Sr<sub>3</sub>B<sub>6</sub>O<sub>11</sub>(OH)<sub>2</sub> in P-1 | HSE06 | calculated band gap: 6.9 eV
SrMgSnSe<sub>4</sub> in Fdd2 | HSEsol | calculated band gap: 2.8 eV [lab value: SrMgSnSe4 (orthorhombic): band gap 1.8 eV]
ZnTe in R-3m | HSE06+D3(BJ) | calculated band gap: 1.5 eV [lab value: ZnTe (sphalerite, F-43m): band gap 2.25 eV (at Γ)]
Zr<sub>4</sub>Fe<sub>3</sub>Rh in Pmmm | r2SCAN | calculated band gap: 0.0 eV
Mg<sub>5</sub>Pt<sub>4</sub>Ge in P4/mmm | r2SCAN | calculated band gap: 0.0 eV
Ca<sub>2</sub>Zn<sub>4</sub>Al<sub>3</sub> in Cmce | r2SCAN | calculated band gap: 0.0 eV
monoclinic CBr4 in C2/c, at 8 GPa | HSE06+D3(BJ) | calculated band gap: 3.4 eV
Mg2ZnSi in Amm2 | HISS | calculated band gap: 0.0 eV